DFT results

Formula & Space group & Theory & Result \\
\hline
ScNaH$_{2}$F$_{2}$ & R3m, rhombohedral & vdW-DF-cx & atomic volume 11.9 Å³/atom \\
Gd$_{3}$SbO$_{7}$ & Cmcm, orthorhombic & DFT (r2SCAN) & calculated density 7.77 g/cc; energy relative to the most stable decomposition products -62 meV/atom; atomisation energy per atom 6.29 eV/atom \\
Ac-Ir-Hg compound Ac$_{2}$IrHg & R3m, rhombohedral & DFT (r2SCAN) & net magnetic moment μ 0.00 μ_B/atom \\
Zr2HfCN2 & I4/mmm & DFT (r2SCAN) & formation enthalpy -1.71 eV/atom \\